Computed values

compound & space group & functional & result & experimental value \\
\hline
YHfPt6 & R-3m & r²SCAN & theoretical density 17.93 g/cm^3; E_compound − E_competing phases 30 meV atom⁻¹; E_coh 6.66 eV atom⁻¹; density of states at the Fermi level 0.58 per eV per atom & - \\
chalcopyrite copper aluminium disulphide & No. 122 & r²SCAN & theoretical density 3.50 g/cm^3; E_compound − E_competing phases -62 meV atom⁻¹; E_coh 4.32 eV atom⁻¹ & density = 3.45 g/cm³ \\